Calculated properties

Calculations on Y₃Rh₄In₄ [Immm] with DFT-r2SCAN yield a plasma energy of 3.24 eV, a √⟨v_F²⟩ of 4.14 ×10⁵ m/s, a λ × ρ0 of 20.5 ×10⁻¹⁶ Ω m², a minimum unscreened plasma frequency of 2.63 eV, a highest plasma frequency ωp in any direction of 4.04 eV and a ρλ product along the best axis of 13.3 ×10⁻¹⁶ Ω m². Calculations on TaRhAu₂ [I4̄m2] with DFT-r2SCAN yield an unscreened free-carrier plasma energy ħω_p of 3.52 eV, a lowest principal unscreened plasma frequency of 2.50 eV, a position of the lowest plasmon resonance of 12.93 eV, a solar absorptance at zero transmittance of 46 %, a visible transmittance T_vis at a film thickness of 10 nm of 16 % and a width of the hyperbolic region of 0.00 eV. With SOGGA11, we obtain for Ti₂GaC [R3m] a calculated band-gap energy of 0.00 eV. Calculations on Tl₃La₂ScS₆ [C2/m] with r2SCAN+rVV10 shifted to the HSE06 gap yield a refractive index along the a axis at 589 nm of 2.80, a refractive index along the b axis at 589 nm of 2.80 and an index of refraction at 589 nm for light polarized perpendicular to the ab-plane of 2.89.